DFT results

Compound & Space group & Method & Result \\
\hline
YScB$_{2}$O$_{6}$ & R$\bar{3}$ & r²SCAN & theoretical E$_{P}$ at the smallest direct gap 0.19 eV \\
In2AgAsTe2 & I-4m2, No. 119 & r²SCAN & theoretical E$_{P}$ at the smallest direct gap 5.28 eV \\
VLa$_{3}$O$_{6}$ & Cmc2$_{1}$ & r2SCAN+U & theoretical E$_{P}$ at the smallest direct gap 0.00 eV; theoretical optical absorption edge minus bandgap 0.26 eV; Δn(589 nm) 0.069; refractive index at 589 nm 2.15 \\